Calculated properties

With r²SCAN+rVV10, we obtain for monoclinic KAg₂Te₂ (potassium silver telluride) in P2₁/m, No. 11 a mass that the first step takes up as O2 of 0.8 %.